K2VO2(PO4) (P21/c)
functional: DFT (r2SCAN)
50 K vibrational entropy: 29 J/(mol K)
100 K vibrational entropy: 79 J/(mol K)
200 K vibrational entropy: 164 J/(mol K)
298 K vibrational entropy: 229 J/(mol K)
600 K vibrational entropy: 371 J/(mol K)
1000 K vibrational entropy: 489 J/(mol K)

V12Ag5O32 (Cm)
functional: r2SCAN+U
ΔE_hull: 1 meV/atom
electronic DOS g(EF): 0.06 per eV per atom
band value of the electronic specific heat coefficient: 6.9 mJ/(mol K²)
D_calc: 4.47 g/cm^3

SrAu4S3 (P21/m)
functional: PET-MAD, harmonic, on a structure that the potential relaxed and DFT didn't
edge ratio ν_high/ν_low of the lowest-lying vibrational band gap predicted by an ML potential (1 for a gapless spectrum): 1.34
vibrational zero-point energy calculated with a machine learning force field: 28.0 meV/atom
harmonic lattice entropy at 298 K from ML force field phonons: 352.8 J/(mol K)

K3P2 (C2/c)
functional: r2SCAN+rVV10
ΔE_hull: 39 meV/atom
cohesive energy: 2.44 eV atom⁻¹
electronic DOS g(EF): 0.68 per eV per atom
band value of the electronic specific heat coefficient: 7.95 mJ/(mol K²)
D_calc: 2.03 g/cm^3

AuMn4C2As (P-6m2)
functional: DFT (r2SCAN)
ΔE_hull: 201 meV/atom
cohesive energy: 4.37 eV atom⁻¹
electronic DOS g(EF): 0.13 per eV per atom
band value of the electronic specific heat coefficient: 2.56 mJ/(mol K²)
D_calc: 9.06 g/cm^3
formation energy with SOC: -0.072 eV atom⁻¹

ScGa2Ge (P4/mmm)
functional: DFT (r2SCAN)
ΔE_hull: 61 meV/atom
cohesive energy: 3.83 eV atom⁻¹
electronic DOS g(EF): 0.36 per eV per atom
band value of the electronic specific heat coefficient: 3.36 mJ/(mol K²)
D_calc: 6.15 g/cm^3

Hf3Se2 (I4/mmm)
functional: r2SCAN+D4, harmonic
r2SCAN ratio of the top to the bottom of the first phonon gap (1 if gapless): 1
r2SCAN ZPE: 26.3 meV/atom
lattice vibrational entropy (r2SCAN, T = 298 K): 183.5 J/(mol K)

Sc3VRu4 (R-3m)
functional: PBEsol+DMFT
linear specific heat coefficient γ: 10.272 mJ/(mol K²)

InLu3C (Pm-3m)
functional: r2SCAN, quasi-harmonic to first order, at constant pressure, with the electrons' part, if any
Cp(300 K) from r2SCAN: 115.5 J/(mol K)

PtPd5 (Cmmm)
functional: DFT (r2SCAN)
ΔE_hull: 4 meV/atom
cohesive energy: 4.38 eV atom⁻¹
electronic DOS g(EF): 1.44 per eV per atom
band value of the electronic specific heat coefficient: 20.34 mJ/(mol K²)
D_calc: 13.41 g/cm^3
formation energy with SOC: -0.017 eV atom⁻¹

Suzuki-type MgLi6Br8 (Fm-3m)
functional: DFT (r2SCAN)
50 K vibrational entropy: 74 J/(mol K)
100 K vibrational entropy: 212 J/(mol K)
200 K vibrational entropy: 422 J/(mol K)
298 K vibrational entropy: 560 J/(mol K)
600 K vibrational entropy: 814 J/(mol K)
1000 K vibrational entropy: 1004 J/(mol K)

La6SiSb2Te3 (C2/m)
functional: r2SCAN+rVV10
ΔE_hull: 7 meV/atom
cohesive energy: 5.22 eV atom⁻¹
electronic DOS g(EF): 0.39 per eV per atom
band value of the electronic specific heat coefficient: 11.0 mJ/(mol K²)
D_calc: 6.11 g/cm^3
formation energy with SOC: -1.616 eV atom⁻¹

RhPt2 (P-3m1)
functional: PET-OMAD-S (machine-learned potential)
lowest zone-center optical phonon frequency (negative if imaginary): 79.37 1/cm
average linear thermal expansion coefficient at room temperature: 8.083 ppm/°C
in-plane (⊥ c) coefficient of linear thermal expansion at room temperature: 7.393 ppm/°C
linear thermal expansion coefficient parallel to the c axis at room temperature: 9.463 ppm/°C
Grüneisen parameter at room temperature: 2.366
isobaric heat capacity Cp at room temperature: 73.08 J/(mol K)

HfSr4O6 (R-3c)
functional: DFT (r2SCAN)
50 K vibrational entropy: 24 J/(mol K)
100 K vibrational entropy: 85 J/(mol K)
200 K vibrational entropy: 198 J/(mol K)
298 K vibrational entropy: 286 J/(mol K)
600 K vibrational entropy: 462 J/(mol K)
1000 K vibrational entropy: 598 J/(mol K)

MoZrSi (Pnma)
functional: DFT (r2SCAN)
lowest zone-center optical phonon frequency (negative if imaginary): 131.8 1/cm
average linear thermal expansion coefficient at room temperature: 6.134 ppm/°C
Grüneisen parameter at room temperature: 1.563
isobaric heat capacity Cp at room temperature: 67.77 J/(mol K)
third-law entropy at 298.15 K: 75.60 J/(mol K)

Na2IrO3 (sodium iridate) (C2/m)
functional: DFT (r2SCAN)
ΔE_hull: 8 meV/atom
cohesive energy: 4.34 eV atom⁻¹
electronic DOS g(EF): 0.11 per eV per atom
band value of the electronic specific heat coefficient: 1.56 mJ/(mol K²)
D_calc: 7.03 g/cm^3
formation energy with SOC: -1.398 eV atom⁻¹

AlTaZr2 (P4/mmm)
functional: DFT (r2SCAN)
ΔE_hull: 125 meV/atom
cohesive energy: 5.91 eV atom⁻¹
electronic DOS g(EF): 1.01 per eV per atom
band value of the electronic specific heat coefficient: 9.56 mJ/(mol K²)
D_calc: 8.12 g/cm^3
formation energy with SOC: -0.180 eV atom⁻¹

Ca2BaAs2 (P-3m1)
functional: PET-OMAD-S (machine-learned potential)
third-law entropy at 298.15 K: 198.85 J/(mol K)

CuFe2O2(PO4)2 (P21/c)
functional: r2SCAN+U
ΔE_hull: 109 meV/atom
electronic DOS g(EF): 0.17 per eV per atom
band value of the electronic specific heat coefficient: 6.0 mJ/(mol K²)
D_calc: 3.90 g/cm^3

xifengite (Fe5Si3)
functional: PBEsol+DMFT at 600 K with a fixed double counting
magnetic-ion character at the poorer band edge in DMFT, set to 0 if gapless or if a wide band determines the gap: 0.00 %
electronic heat capacity coefficient by DMFT: 110.4 mJ/(mol K²)

SiO2 (silica) (Pna2_1)
functional: DFT (r2SCAN)
lowest zone-center optical phonon frequency (negative if imaginary): 104.9 1/cm
average linear thermal expansion coefficient at room temperature: 16.16 ppm/°C
Grüneisen parameter at room temperature: 0.530
isobaric heat capacity Cp at room temperature: 44.52 J/(mol K)
third-law entropy at 298.15 K: 43.98 J/(mol K)
measured: SiO2 (amorphous, silica glass): linear thermal expansion coefficient = 0.56 10⁻⁶/K; SiO2 (quartz, P3121): standard entropy = 41.8 J/(mol K) (298 K, third-law calorimetry); SiO2 (α): heat capacity = 44.43 J/(mol K) (298 K); SiO2 (α, hexagonal, P3121): Grüneisen parameter = 0.7 (high-temperature value, thermal expansion)

Au3CuY4 (Pmm2)
functional: DFT (r2SCAN)
ΔE_hull: 5 meV/atom
cohesive energy: 4.60 eV atom⁻¹
electronic DOS g(EF): 0.72 per eV per atom
band value of the electronic specific heat coefficient: 13.68 mJ/(mol K²)
D_calc: 9.00 g/cm^3
formation energy with SOC: -0.807 eV atom⁻¹

CuAl2O4 (copper aluminate) (Cm)
functional: DFT (r2SCAN)
ΔE_hull: 71 meV/atom
cohesive energy: 5.72 eV atom⁻¹
electronic DOS g(EF): 0.16 per eV per atom
band value of the electronic specific heat coefficient: 2.66 mJ/(mol K²)
D_calc: 4.59 g/cm^3
measured: CuAl2O4 (spinel, Fd-3m): density = 4.6 g/cm³ (X-ray density)

LaIr3P (I4mm)
functional: DFT (r2SCAN)
ΔE_hull: 33 meV/atom
cohesive energy: 6.58 eV atom⁻¹
electronic DOS g(EF): 0.50 per eV per atom
band value of the electronic specific heat coefficient: 5.85 mJ/(mol K²)
D_calc: 14.21 g/cm^3
formation energy with SOC: -0.824 eV atom⁻¹